First-principles data

* PtAl (Pnma, #62): DFT-PBEsol cell volume V 120.8 Å³, number of formula units Z 4
* Zn$_3$S$_2$Se (R3m, #160): vdW-DF-cx unit cell volume (hexagonal axes, Z = 3) 369.4 Å³